First-principles data

[DFT (PBEsol)] orthorhombic PdCrO4 (space group #65): cell volume V (12 atoms) = 118.7 Å³, volume per atom = 9.890 Å³
[PET-OMat-S (machine-learned potential)] orthorhombic SrLaAuSTe2 (space group #63): unit-cell volume = 708.9 Å³, number of atoms in the cell = 24
[r2SCAN+rVV10] triclinic Pb2(HF2)(PF6)F2 (space group #2): volume of the unit cell = 178.6 Å³, number of formula units Z = 1
[SG4] BaO (space group P63mc): unit cell volume (8 atoms) = 189.6 Å³
[DFT (PBEsol)] rhombohedral CuMoF6 (space group #148): unit cell volume (hexagonal axes, Z = 3) = 313.2 Å³
[HSE06 hybrid DFT] rhombohedral ordered In0.8Al0.2Sb (space group #166): cell volume (hexagonal axes, 30 atoms) = 811.4 Å³, volume per atom = 27.05 Å³
[HSE03] orthorhombic ordered Zr0.5Ti0.5Zn2 (space group #47): unit cell volume = 97.89 Å³, number of atoms in the cell = 6
[r2SCAN+rVV10] orthorhombic K2TlBi2 (space group #62): unit-cell volume (40 atoms) = 1553 Å³
[r2SCAN meta-GGA] monoclinic Li4HfGeO6 (space group #5): cell volume (Z = 2) = 223.7 Å³
[DFT (PBEsol)] rock-salt vanadium carbide: volume of the conventional unit cell = 69.91 Å³, number of atoms in the cell = 8
[r2SCAN meta-GGA] rhombohedral LiIrPt3Zn3 (space group #166): conventional cell volume (hexagonal axes) = 325.7 Å³, number of formula units Z = 3
[MEAM (force field)] MnFe2Ni3 (space group P4/mmm): volume of the conventional unit cell = 69.39 Å³, number of formula units Z = 1
[AM05] tetragonal MoPt3 (space group #139): unit cell volume = 118.5 Å³, number of formula units Z = 2
[r2SCAN+D3(BJ)] In3B5N8 (space group P3m1): cell volume V (Z = 1) = 181.6 Å³
[CHGNet 0.3.0 (machine-learned potential)] diamond-cubic germanium (space group #227): conventional cell volume (8 atoms) = 190.9 Å³
[DFT (PBE)] triclinic Al2GaPAs2 (space group #1): conventional cell volume (18 atoms) = 410.1 Å³
[DFT (PBEsol)] Heusler ScNi2Sn: unit cell volume (16 atoms) = 235.7 Å³, volume per atom = 14.73 Å³
[r2SCAN meta-GGA] CsC2N3 (space group P-62m): unit cell volume = 295.4 Å³, number of atoms in the cell = 18
[MACE-MPA-0 (machine-learned potential)] Mg3Sc2Fe (space group P4/mmm): unit cell volume (6 atoms) = 124.2 Å³, volume per atom = 20.70 Å³
[AM05] TiNbNi2Zn2 (space group P-3m1): unit-cell volume (Z = 1) = 79.14 Å³
[DFT (PBE)] thiospinel CuIr2S4 (space group #227): unit-cell volume (56 atoms) = 978.8 Å³
[r2SCAN meta-GGA] hexagonal ordered Na0.5Li0.5O (space group #194): conventional cell volume = 82.35 Å³, number of atoms in the cell = 8
[PET-OMAD-S (machine-learned potential)] cubic RbSb2 (space group #227): cell volume = 760.5 Å³, number of atoms in the cell = 24, volume per atom = 31.69 Å³
[GFN1-xTB (tight binding)] monoclinic InGa5P6 (space group #8): unit cell volume (Z = 2) = 549.8 Å³
[optB86b-vdW] monoclinic Ga2SnBr8 (space group #12): volume of the unit cell = 742.7 Å³, number of formula units Z = 2
[MACE-MPA-0+D3(BJ) (machine-learned potential)] trigonal Mg2PbS3 (space group #164): cell volume V (6 atoms) = 119.8 Å³, volume per atom = 19.97 Å³
[r2SCAN meta-GGA] α-barium pentafluoroaluminate: unit cell volume (Z = 4) = 375.2 Å³
[r2SCAN+SOC] tetragonal Y6Cu2AlIn3 (space group #107): volume of the conventional unit cell = 579.1 Å³, number of formula units Z = 2
[GFN1-xTB (tight binding)] rock-salt indium phosphide (space group #225): unit cell volume (Z = 4) = 160.8 Å³
[r2SCAN+rVV10] orthorhombic silver antimony sulfide (AgSbS2) (space group #62): cell volume = 371.8 Å³, number of formula units Z = 4
[PET-OMat-S (machine-learned potential)] Ti2InSi (space group P4/mmm): cell volume (4 atoms) = 67.80 Å³
[PET-MAD-S 1.6 (machine-learned potential)] orthorhombic Ba2La2Cu2S4TeSe (space group #38): conventional cell volume = 677.5 Å³, number of formula units Z = 2, volume per atom = 28.23 Å³